Calculated properties

r²SCAN+rVV10 predicts that triclinic Ag16CuIn15Te24Se8 (P1) has a cell volume V of 2014 Å³ and a number of atoms in the cell of 64.

r²SCAN gives tetragonal Zr3TiN4H4 (I4mm) a unit cell volume (24 atoms) of 268.8 Å³.

LDA gives orthorhombic Mo-Ir-Ni compound Mo2IrNi (Pmmm) a unit cell volume of 54.05 Å³, a number of formula units Z of 1 and a volume per atom of 13.51 Å³.

MS0 gives tetragonal Nb-Au compound NbAu3 (P4/nmm) a unit-cell volume of 137.3 Å³ and a number of formula units Z of 2.

r²SCAN predicts that rhombohedral magnesium aluminum niobium oxide MgAl2NbO6 (R32) has a unit cell volume (hexagonal axes, 30 atoms) of 280.8 Å³ and a volume per atom of 9.360 Å³.

HSEsol predicts that cubic Cs16Ag8Sc7InBr48 (Fm-3m) has a volume of the unit cell of 10360 Å³ and a number of formula units Z of 4.

N12 gives tetragonal Ca-Ta-Pd compound CaTaPd6 (P4/mmm) a unit-cell volume (8 atoms) of 127.4 Å³ and a volume per atom of 15.93 Å³.

PBEsol predicts that tetragonal strontium magnesium titanium oxide Sr4MgTi3O10 (I4/mmm) has a conventional cell volume of 462.2 Å³ and a number of atoms in the cell of 36.

N12 predicts that cubic titanium tantalum carbide Ti3TaC (Pm-3m) has a volume of the conventional unit cell (Z = 1) of 72.44 Å³.

vdW-DF gives trigonal cesium potassium lithium telluride CsKLi2Te2 (P-3m1) a volume of the unit cell of 210.2 Å³, a number of atoms in the cell of 6 and a volume per atom of 35.03 Å³.

PBEsol gives Na2HfSeO6 (R-3) a unit cell volume (hexagonal axes) of 328.2 Å³ and a number of atoms in the cell of 30.

EAM (force field) predicts that TaW6 (R-3) has a volume of the conventional unit cell (hexagonal axes) of 338.0 Å³ and a number of atoms in the cell of 21.

PBEsol gives tetragonal molybdenum technetium silicide MoTc2Si2 (I4mm) a cell volume V (Z = 2) of 132.7 Å³.

CAM-B3LYP predicts that rhombohedral barium calcium fluoride BaCaF2 (R-3m) has a unit cell volume (hexagonal axes, 12 atoms) of 317.1 Å³ and a volume per atom of 26.42 Å³.

B3PW91 gives rhombohedral HgZnSTe (R3m) a cell volume V (hexagonal axes, 12 atoms) of 330.4 Å³.

r²SCAN predicts that triclinic calcium nickel nitride CaNi5N4 (P-1) has a unit cell volume (40 atoms) of 491.6 Å³ and a volume per atom of 12.29 Å³.

PET-OMat-S (machine-learned potential) gives Ni4GeSi (P4mm) a unit cell volume of 71.79 Å³ and a number of formula units Z of 1.

PBEsol gives HfSn2SiO8 (Cmmm) a cell volume V (Z = 2) of 265.7 Å³.

r²SCAN gives alpha-Ge a unit-cell volume of 182.8 Å³ and a number of atoms in the cell of 8.

r²SCAN gives rhombohedral Hf-Mn-Ga compound Hf2Mn3Ga (R-3m) a unit cell volume (hexagonal axes, Z = 3) of 256.9 Å³ and a volume per atom of 14.27 Å³.

r²SCAN+rVV10 gives triclinic C16H11N3PtS4 (P-1) a unit cell volume (70 atoms) of 799.4 Å³.

r²SCAN gives Pt2Cu3Ni3 (Fmmm) a volume of the conventional unit cell of 389.9 Å³ and a number of atoms in the cell of 32.

MACE-MPA-0+D3(BJ) (machine-learned potential) gives monoclinic CaTe2O5 (C2/c) a unit cell volume of 528.8 Å³ and a number of atoms in the cell of 32.

r²SCAN gives Ni2VSe4 (Cm) a unit cell volume of 250.0 Å³, a number of formula units Z of 2 and a volume per atom of 17.86 Å³.